DFT results

Calculations on Ba2ZnGa3Sn4 (space group P-4m2) with r²SCAN yield a formation energy from the elements of -0.43 eV atom⁻¹. With r²SCAN, we obtain for BaCrNiAs2 (space group I-4m2) (remark: doubtful: it includes the strain energy of another functional's geometry) a formation energy from the elements of -0.77 eV atom⁻¹. Calculations on Ta₃Fe₃Ni₃Al₂Ga (space group Imm2, No. 44) with r²SCAN yield a formation energy from the elements of -0.33 eV atom⁻¹. Calculations on Ag₂CuAsSe₄ (space group Aem2, No. 39) with GGA-PBEsol yield a formation energy from the elements of -0.01 eV atom⁻¹. Calculations on SnSiC (space group Imm2, No. 44) with r²SCAN yield a formation energy from the elements of 0.58 eV atom⁻¹. With r²SCAN, we obtain for Zn2WO4 (space group R3m) (no spin) a formation energy from the elements of -1.76 eV atom⁻¹. With r²SCAN+U, we obtain for CeCoF₆ (space group R3̄m, No. 166) a formation energy from the elements of -3.33 eV atom⁻¹. Calculations on NbNiPd (space group Pmmn, No. 59) with r²SCAN yield a formation energy from the elements of -0.30 eV atom⁻¹. With r²SCAN, we obtain for Sc₃ZrC₂NH₂ (space group R3m, No. 160) a formation energy from the elements of -1.09 eV atom⁻¹. With r²SCAN, we obtain for YRuVO₆ (space group Pc, No. 7) a formation energy from the elements of -2.53 eV atom⁻¹. Calculations on Rb₅Ni₂O₄ (space group P1̄, No. 2) with r²SCAN yield a formation energy from the elements of -1.18 eV atom⁻¹. With GGA-PBEsol, we obtain for W4Ru5Ag (space group C2/m) a formation energy from the elements of 0.14 eV atom⁻¹. With r²SCAN+rVV10, we obtain for LiCuTe (space group F4̄3m, No. 216) a formation energy from the elements of -0.61 eV atom⁻¹. With LDA, we obtain for Re3Pt (space group Pm-3m) a formation energy from the elements of -0.08 eV atom⁻¹. With LAK, we obtain for Mg6AlIn (space group P4/mmm) a formation energy from the elements of -0.02 eV atom⁻¹. With LDA, we obtain for BeCdHgTe3 (space group P3m1) a formation energy from the elements of -0.22 eV atom⁻¹. With PET-OMat-S (machine-learned potential), we obtain for LuZrN2 (space group P4/mmm) a formation energy from the elements of -1.89 eV atom⁻¹. Calculations on NiZnAs (space group F4̄3m, No. 216) with r²SCAN yield a formation energy from the elements of -0.26 eV atom⁻¹. With r²SCAN+rVV10, we obtain for Ca2PtSb (space group P21/m) a formation energy from the elements of -0.98 eV atom⁻¹. With GGA-PBEsol, we obtain for Li₂GeF₆ (space group P3̄1m, No. 162) a formation energy from the elements of -2.74 eV atom⁻¹. Calculations on NaAgMnCl₆ (space group C2, No. 5) with r²SCAN+U+rVV10 yield a formation energy from the elements of -1.17 eV atom⁻¹. Calculations on NaBa₂₄N₈F₂₃ (space group Cm, No. 8) with r²SCANh yield a formation energy from the elements of -2.76 eV atom⁻¹. Calculations on VNbGe4 (space group C2/m) with r²SCAN+SOC yield a formation energy from the elements of -0.15 eV atom⁻¹. Calculations on NaCd₂GaSe₃S (space group Cm, No. 8) with PET-MAD-S 1.6 (machine-learned potential) yield a formation energy from the elements of -0.91 eV atom⁻¹. With r²SCAN, we obtain for Sr₂Au₄InGe₃ (space group P4̄m2, No. 115) a formation energy from the elements of -0.54 eV atom⁻¹. With r²SCANh, we obtain for Cr₁₁Si₂₄S (space group F222, No. 22) a formation energy from the elements of 0.06 eV atom⁻¹. Calculations on Ti₂Ir₃In₂ (space group R3̄m, No. 166) with r²SCAN yield a formation energy from the elements of -0.72 eV atom⁻¹. With r²SCAN+D3(BJ), we obtain for Hf₂N₂O (space group C2/m, No. 12) a formation energy from the elements of -2.43 eV atom⁻¹. Calculations on Sr₂Rh (space group Fm3̄m, No. 225) with GGA-PBEsol yield a formation energy from the elements of -0.05 eV atom⁻¹. With rev-vdW-DF2, we obtain for Ga3SbSe2Te4 (space group Pm) a formation energy from the elements of -0.23 eV atom⁻¹. With r²SCAN+rVV10, we obtain for ordered NbNiGe₀.₅Si₀.₅ (space group P4mm, No. 99) a formation energy from the elements of -0.62 eV atom⁻¹. Calculations on SrPtAs₂O₅ (space group P2₁/c, No. 14) with r²SCAN yield a formation energy from the elements of -1.68 eV atom⁻¹.